Computed values

orthorhombic Ba2PdCu3 in Fmmm
functional: r2SCAN meta-GGA
Fermi-level density of states: 0.39 per eV per atom

monoclinic Sc2Pd5Au5 in C2/m
functional: r2SCAN meta-GGA
Fermi-level density of states: 0.30 per eV per atom